Calculated properties

| Crystal | Space group | Theory | Remark | Net moment [μB/formula unit] |
|---|---|---|---|---|
| potassium gadolinium oxide (K3GdO3) | C2/m, no. 12 | r²SCAN | - | 0.00 |
| CoNiGa2 intermetallic | P4/mmm, no. 123 | r²SCAN | - | 0.87 |
| strontium magnesium oxide (SrMg2O3) | Cmc21, no. 36 | r²SCAN | - | 0.00 |
| magnesium vanadium oxide (MgV2O5) | Cmcm, no. 63 | r²SCAN | - | 0.00 |
| manganese germanide (MnGe2) | Fmmm, no. 69 | HSE12s | another spin order may be lower | 3.16 |
| HfZrC2 | R-3m | r²SCAN | - | 0.00 |
| LiMnBr4 | I-4 | HSE06 | - | 0.00 |
| Mg2Cd2SeS3 | R3m, no. 160 | r²SCAN | - | 0.00 |